At the r2SCAN+rVV10 level, P63/mcm Hf5Al3N(0001) on C2/c PrNbO4(22-1) (remark: this method failed a lab check: work of separation) shows a work per unit area to separate the interface into two free surfaces of 2.34 J/m2.